| Crystal | Symmetry | Method | Result |
|---|---|---|---|
| SbAs3 | Pmm2 | r²SCAN | Fermi-level DOS projected onto Sb 5s orbitals (per eV per Sb atom) 0.014; Fermi-level DOS projected onto Sb 5p orbitals (per eV per Sb atom) 0.062; Fermi-level DOS projected onto As 4s orbitals (per eV per As atom) 0.014; Fermi-level DOS projected onto As 4p orbitals (per eV per As atom) 0.065 |
| Mn2Ni3Pt3 | Pmmm | r²SCAN | Fermi-level DOS projected onto Mn 3d orbitals (per eV per Mn atom) 0.29; Fermi-level DOS projected onto Ni 3d orbitals (per eV per Ni atom) 0.56; Fermi-level DOS projected onto Pt 5d orbitals (per eV per Pt atom) 0.38 |
| ZrNi9Sn2 | P4/mmm | r²SCAN | Fermi-level DOS projected onto Zr 4d orbitals (per eV per Zr atom) 0.11; Fermi-level DOS projected onto Ni 3d orbitals (per eV per Ni atom) 0.33; Fermi-level DOS projected onto Sn 5s orbitals (per eV per Sn atom) 0.028; Fermi-level DOS projected onto Sn 5p orbitals (per eV per Sn atom) 0.17 |
| CuPt2F12 | P-1 | r²SCAN+U+rVV10 | Fermi-level DOS projected onto Cu 3d orbitals (per eV per Cu atom) 0.11; Fermi-level DOS projected onto Pt 5d orbitals (per eV per Pt atom) 1.50; Fermi-level DOS projected onto F 2p orbitals (per eV per F atom) 0.34 |
| MnPd12In3 | P4/mmm | r²SCAN | Fermi-level DOS projected onto Mn 3d orbitals (per eV per Mn atom) 0.21; Fermi-level DOS projected onto Pd 4d orbitals (per eV per Pd atom) 0.70; Fermi-level DOS projected onto In 5s orbitals (per eV per In atom) 0.16; Fermi-level DOS projected onto In 5p orbitals (per eV per In atom) 0.14 |
| Zr6NiSn2H10 | P-62c | r²SCAN | Fermi-level DOS projected onto Zr 4d orbitals (per eV per Zr atom) 1.00; Fermi-level DOS projected onto Ni 3d orbitals (per eV per Ni atom) 0.54; Fermi-level DOS projected onto Sn 5s orbitals (per eV per Sn atom) 0.026; Fermi-level DOS projected onto Sn 5p orbitals (per eV per Sn atom) 0.26; Fermi-level DOS projected onto H 1s orbitals (per eV per H atom) 0.020 |
| Mo6ZnSi | Pm-3 | r²SCAN | Fermi-level DOS projected onto Mo 4d orbitals (per eV per Mo atom) 0.47; Fermi-level DOS projected onto Zn 3d orbitals (per eV per Zn atom) 0.024; Fermi-level DOS projected onto Si 3p orbitals (per eV per Si atom) 0.13 |
| Ca2Pt2Si | Fdd2 | r²SCAN | Fermi-level DOS projected onto Ca 3d orbitals (per eV per Ca atom) 0.25; Fermi-level DOS projected onto Pt 5d orbitals (per eV per Pt atom) 0.13; Fermi-level DOS projected onto Si 3p orbitals (per eV per Si atom) 0.35 |
| Sr3Hf2ZrAs6 | C2/m | r²SCAN | Fermi-level DOS projected onto Sr 4d orbitals (per eV per Sr atom) 0.085; Fermi-level DOS projected onto Hf 5d orbitals (per eV per Hf atom) 0.14; Fermi-level DOS projected onto Zr 4d orbitals (per eV per Zr atom) 0.19; Fermi-level DOS projected onto As 4s orbitals (per eV per As atom) 0.001; Fermi-level DOS projected onto As 4p orbitals (per eV per As atom) 0.083 |
| Pd5P2 | C2/c | r²SCAN | Fermi-level DOS projected onto Pd 4d orbitals (per eV per Pd atom) 0.19; Fermi-level DOS projected onto P 3p orbitals (per eV per P atom) 0.32 |
| Ca3Ir6P5 | Pmmn | r²SCAN | Fermi-level DOS projected onto Ca 3d orbitals (per eV per Ca atom) 0.22; Fermi-level DOS projected onto Ir 5d orbitals (per eV per Ir atom) 0.36; Fermi-level DOS projected onto P 3p orbitals (per eV per P atom) 0.24 |
| Ca6PtSb2 | P-62m | r²SCAN+rVV10 | Fermi-level DOS projected onto Ca 3d orbitals (per eV per Ca atom) 0.34; Fermi-level DOS projected onto Pt 5d orbitals (per eV per Pt atom) 0.050; Fermi-level DOS projected onto Sb 5s orbitals (per eV per Sb atom) 0.008; Fermi-level DOS projected onto Sb 5p orbitals (per eV per Sb atom) 0.16 |
| Sc3Fe4P4 | Immm | r²SCAN | Fermi-level DOS projected onto Sc 3d orbitals (per eV per Sc atom) 0.56; Fermi-level DOS projected onto Fe 3d orbitals (per eV per Fe atom) 0.90; Fermi-level DOS projected onto P 3p orbitals (per eV per P atom) 0.16 |
| Sc5Mg4Rh | P4/mmm | r²SCAN | Fermi-level DOS projected onto Sc 3d orbitals (per eV per Sc atom) 1.14; Fermi-level DOS projected onto Rh 4d orbitals (per eV per Rh atom) 0.56 |
| Sr4Pd5ZnP6 | Immm | r²SCAN | Fermi-level DOS projected onto Sr 4d orbitals (per eV per Sr atom) 0.20; Fermi-level DOS projected onto Pd 4d orbitals (per eV per Pd atom) 0.24; Fermi-level DOS projected onto Zn 3d orbitals (per eV per Zn atom) 0.009; Fermi-level DOS projected onto P 3p orbitals (per eV per P atom) 0.28 |
| MoPd4Cu | Pmmm | r²SCAN | Fermi-level DOS projected onto Mo 4d orbitals (per eV per Mo atom) 1.21; Fermi-level DOS projected onto Pd 4d orbitals (per eV per Pd atom) 0.38; Fermi-level DOS projected onto Cu 3d orbitals (per eV per Cu atom) 0.18 |